We ran r2SCAN meta-GGA on β-NaS and found that its unit-cell volume is 175.8 Å³, its number of atoms in the cell is 8 and its volume per atom is 21.98 Å³. When Gd$_{7}$AlTaV$_{7}$O$_{32}$ in Fmm2 is calculated with HSE06 hybrid DFT, the volume of the unit cell (Z = 4) is 2561 Å³. We ran MS2 on BaZn intermetallic in Cmcm and found that its volume of the conventional unit cell is 273.4 Å³ and its number of atoms in the cell is 8. When Ge$_{2}$PBr in Pmn2$_{1}$ is calculated with rev-vdW-DF2, the volume of the unit cell is 187.1 Å³ and the number of formula units Z is 2.